First-principles data

tin diselenide in R-3m, rhombohedral, two-dimensional structure, number of layers: 2 | MS-PBEl | surface ionisation energy: 6.06 eV
SrMgSi in Pnma, orthorhombic, (001)-oriented surface, terminated by Sr over Si, from the bulk band edges | hybrid DFT (HSE06) | surface ionisation energy: 2.19 eV
As2S3O12 in P21/c, monoclinic, (001)-oriented surface, terminated by O over 2 O, from the bulk band edges | r2SCAN+rVV10 | surface ionisation energy: 9.01 eV
sulvanite (Cu3VS4), (110)-oriented surface, terminated by half a layer of Cu over S, from the bulk band edges | hybrid DFT (HSE06) | surface ionisation energy: 5.20 eV
β-CdP2 in P43212, (101) surface, ending in CdP over P, from the bulk band edges | DFT (r2SCAN) | surface ionisation energy: 5.30 eV
double perovskite Sr2NiUO6, (10-1)-oriented surface, terminated by half a layer of O over half a layer of O and O, from the bulk band edges | r2SCAN+U | surface ionisation energy: 5.74 eV
tin monoxide in P212121, orthorhombic, (010)-oriented surface, 5.4 Å thick film | EV93 | surface ionisation energy: 4.79 eV; vs experiment: SnO (P4/nmm): surface ionisation energy = 4.65 eV (film, p-type, measured in air, photoelectron spectroscopy in air)
KOH·4H2O in P21/c, monoclinic, (100)-oriented surface, terminated by H over OH2, from the bulk band edges | r2SCAN+rVV10 | surface ionisation energy: 5.75 eV
BaMgNiF6 in P-31c, trigonal, (10-11)-oriented surface, terminated by F over F and Ni, from the bulk band edges | r2SCAN+U | surface ionisation energy: 7.48 eV
cubic antiperovskite Ca3GeO in Pm-3m, cubic, (100)-oriented surface, terminated by half a layer of Ca2O over CaGe, from the bulk band edges | DFT (r2SCAN) (remark: The ionisation energy lies outside the usual range, so it may be wrong) | surface ionisation energy: 1.57 eV
MgZnO2 in Pna21, (100) surface, ending in MgZnO2 over MgZnO2, from the bulk band edges | DFT (r2SCAN) | surface ionisation energy: 6.09 eV
K6Co2O5 in P42/mnm, tetragonal, (111)-oriented surface, terminated by K2O over K, from the bulk band edges | r2SCAN+U | surface ionisation energy: 1.93 eV
wurtzite-derived Mg2SbN3 in Cmc21, (100) surface, 15.4 Å film | DFT (PBEsol) | surface ionisation energy: 4.94 eV
CsNbN2 in Fd-3m, (110) surface, ending in half a plane of N over CsNbN, from the bulk band edges | hybrid DFT (HSE06) | surface ionisation energy: 3.09 eV
BaGdFe2O5 in Pmma, orthorhombic, (001)-oriented surface, terminated by half a layer of Ba2O2 over Fe, from the bulk band edges | hybrid DFT (HSE06) | surface ionisation energy: 2.17 eV
Tl2ZrSe3 in P21/m, (010) surface, 8.0 Å film | DFT (PBEsol) | surface ionisation energy: 5.35 eV
SbSiTe3 in R-3, rhombohedral, (0001)-oriented surface, terminated by 3 Te over Si, from the bulk band edges | r2SCAN+rVV10 | surface ionisation energy: 4.72 eV
NaBi3O8 in Cmmm, orthorhombic, (010)-oriented surface | r2SCAN+rVV10 | surface ionisation energy: 7.67 eV
InGa2AlS6 in C2/c, monoclinic, (001)-oriented surface, 9.3 Å thick film | r2SCAN+SOC | surface ionisation energy: 6.75 eV
BaBi6O4(PO4)4 in P-1, (001) surface, ending in Bi over O, from the bulk band edges | DFT (r2SCAN) | surface ionisation energy: 6.14 eV
scheelite-type potassium perrhenate, (110)-oriented surface, terminated by O over O, from the bulk band edges | DFT (r2SCAN) | surface ionisation energy: 8.07 eV
NiTi2O5 in Cmcm, orthorhombic, (001)-oriented surface, 4.9 Å thick film | r2SCAN+rVV10 | surface ionisation energy: 5.28 eV
LiLa4CuO8 in Cmmm, (131) surface, ending in half a plane of O over 2 La, from the bulk band edges | DFT (r2SCAN) | surface ionisation energy: 5.63 eV
RbCuS4 in C2/c, monoclinic, (010)-oriented surface | DFT (r2SCAN) | surface ionisation energy: 4.20 eV